orthorhombic Ge3O8Si (Pmmm, #47) by SevenNet-l3i5 (machine-learned potential) => volume of the conventional unit cell 111.1 Å³, number of formula units Z 1, volume per atom 9.260 Å³
tetragonal Al7AuCa2 (P-4m2, #115) by OFR2 => volume of the conventional unit cell 202.2 Å³, number of atoms in the cell 10
cubic LaMg3 (Pm-3m, #221) by WC => volume of the conventional unit cell (Z = 1) 108.7 Å³
cubic B3Co10Fe (Fm-3m, #225) by r2SCAN => volume of the conventional unit cell 1107 Å³, number of formula units Z 8
Ti3GaN2 (P63/mmc) by PBEsol => volume of the conventional unit cell (Z = 2) 138.5 Å³
rhombohedral Al5As2PSb2 (R3m, #160) by PET-OMat-S (machine-learned potential) => volume of the conventional unit cell (hexagonal axes) 765.3 Å³, number of formula units Z 3
ScCu2Si2 (I4/mmm) by SCAN => volume of the conventional unit cell (Z = 2) 142.7 Å³, volume per atom 14.27 Å³
rhombohedral N5Ti3V2 (R-3m, #166) by GFN1-xTB (tight binding) => volume of the conventional unit cell (hexagonal axes) 251.9 Å³, number of formula units Z 3, volume per atom 8.397 Å³
IrSbAs (P21/c) by PBEsol => volume of the conventional unit cell (Z = 4) 235.4 Å³
tetragonal O2SbY2 (I4/mmm, #139) by LDA => volume of the conventional unit cell 185.1 Å³, number of formula units Z 2
AlB2-type B2Zr by r2SCAN => volume of the conventional unit cell 30.85 Å³, number of atoms in the cell 3, volume per atom 10.28 Å³
Fe3Ni9Zn2P7 (P-6) by r2SCAN => volume of the conventional unit cell 243.8 Å³, number of formula units Z 1
monoclinic ordered CsGeI1.5Br1.5 (Cm, #8) by LDA => volume of the conventional unit cell 704.9 Å³, number of atoms in the cell 20, volume per atom 35.24 Å³
InGaS2 (R3m) by PBE+D3(BJ) => volume of the conventional unit cell (hexagonal axes) 284.0 Å³, number of formula units Z 3
rhombohedral Mo2O11TaV (R3m, #160) by r²SCAN+D3(BJ) => volume of the conventional unit cell (hexagonal axes) 654.6 Å³, number of formula units Z 3, volume per atom 14.55 Å³
cubic Ba2O7Ta2 (Fd-3m, #227) by r2SCAN => volume of the conventional unit cell 1293 Å³, number of atoms in the cell 88
CdGe2Br6 (P-3m1) by rVV10 => volume of the conventional unit cell 268.6 Å³, number of formula units Z 1, volume per atom 29.84 Å³
rhombohedral As2Sn3 (R-3m, #166) by vdW-DF3-opt2 => volume of the conventional unit cell (hexagonal axes) 388.6 Å³, number of formula units Z 3
monoclinic Ag2AuNaS2 (C2/m, #12) by PBEsol (remark: doubtful: it relaxed to a cell whose proportions differ from the given one's by over 8%) => volume of the conventional unit cell (Z = 2) 287.4 Å³
monoclinic KLiMgTe2 (Cm, #8) by r2SCAN => volume of the conventional unit cell (10 atoms) 315.8 Å³
HfNbRuCu (Pmmm) by HSE06 => volume of the conventional unit cell (4 atoms) 64.54 Å³
monoclinic In2N6Sc3Y (C2/m, #12) by PET-OMat-S (machine-learned potential) => volume of the conventional unit cell (Z = 2) 302.9 Å³, volume per atom 12.62 Å³
rocksalt NZr by r²SCAN+D4 => volume of the conventional unit cell (8 atoms) 95.84 Å³, volume per atom 11.98 Å³
hexagonal GaLaPt (P6_3/mmc, #194) by r2SCAN => volume of the conventional unit cell (6 atoms) 136.6 Å³, volume per atom 22.76 Å³
CaGeN (P4/nmm) by MACE-MPA-0 (machine-learned potential) => volume of the conventional unit cell 96.07 Å³, number of atoms in the cell 6
monoclinic Cl6FrPu2 (C2/m, #12) by r²SCAN+U => volume of the conventional unit cell 724.7 Å³, number of atoms in the cell 18
cubic NiSi2 (Fm-3m, #225) by PBEsol => volume of the conventional unit cell (Z = 4) 157.4 Å³
orthorhombic LaNaO6Ti2 (Imm2, #44) by r2SCAN => volume of the conventional unit cell 230.2 Å³, number of formula units Z 2
rhombohedral B2O6PtSi (R-3, #148) by r2SCAN => volume of the conventional unit cell (hexagonal axes) 268.5 Å³, number of formula units Z 3
tetragonal TiWZn6 (P4/mmm, #123) by PET-OMat-S (machine-learned potential) => volume of the conventional unit cell 117.7 Å³, number of atoms in the cell 8, volume per atom 14.71 Å³
hexagonal Ge2NbPd3 (P6_3/mmc, #194) by SOGGA => volume of the conventional unit cell 179.6 Å³, number of formula units Z 2
monoclinic Ag3InSr2 (Cm, #8) by rev-vdW-DF2 => volume of the conventional unit cell 321.0 Å³, number of atoms in the cell 12, volume per atom 26.75 Å³